First-principles data

rubidium silver bromide (RbAgBr$_{2}$) (P4/mmm) | DFT-PBE | unit-cell volume (4 atoms) 135.0 Å³
Ho2ScRu2Si3 (Amm2) | DFT-r2SCAN | cell volume 581.1 Å³ | number of formula units Z 4
intermetallic HfZr$_{2}$Pd (P4/mmm) | DFT-r2SCAN | unit cell volume (Z = 1) 81.84 Å³
PdSeS (Pca2$_{1}$) | DFT-PBEsol | cell volume V (12 atoms) 236.4 Å³
Hf$_{3}$SiO$_{8}$ (I-42m) | DFT-r2SCAN | volume of the unit cell 252.5 Å³ | number of atoms in the cell 24
RbLi2Bi (Pmmn) | SevenNet-0 (machine-learned potential) | volume of the conventional unit cell (8 atoms) 246.8 Å³ | volume per atom 30.85 Å³
CO (F-43m) | DFT (LDA) | unit cell volume 77.93 Å³ | number of formula units Z 4
CdP$_{2}$H (C222$_{1}$) | DFT-r2SCAN | unit cell volume 654.7 Å³ | number of atoms in the cell 32